First-principles data

DFT (r2SCAN) predicts that SrScS2 in P4/mmm has a DOS within ~0.4 eV of EF of 0.479 states/eV per atom and an energy relative to the R-3m ordering of 157.1 meV per atom. r2SCAN+rVV10 gives CsCdCmTe3 in Cmcm an electron effective mass m* of 5.80 m_0.